Calculated properties

With r2SCAN+rVV10, we obtain for Fr3ICl2 in P-3m1 a heat of formation of -2.03 eV atom⁻¹.

Calculations on LuScSe2 in R3m with mBEEF yield a heat of formation of -1.63 eV atom⁻¹.

With RPA@r2SCAN, we obtain for IrRhAl2 in Fm-3m a heat of formation of -1.06 eV atom⁻¹.

With r²SCAN, we obtain for TiPt2Cu in Pmmn a heat of formation of -0.81 eV atom⁻¹.

Calculations on KNi3TeO8 in R-3, rhombohedral with r2SCAN+U yield a heat of formation of -1.18 eV atom⁻¹.

Calculations on Sr4Pt3Bi8 in P-4m2 with r2SCAN+rVV10 yield a heat of formation of -0.61 eV atom⁻¹.

With rev-vdW-DF2, we obtain for C14 ScFe2 in P63/mmc a heat of formation of -0.29 eV atom⁻¹.

Calculations on VNi7As2 in I4/mmm, tetragonal with r²SCAN yield a heat of formation of -0.19 eV atom⁻¹.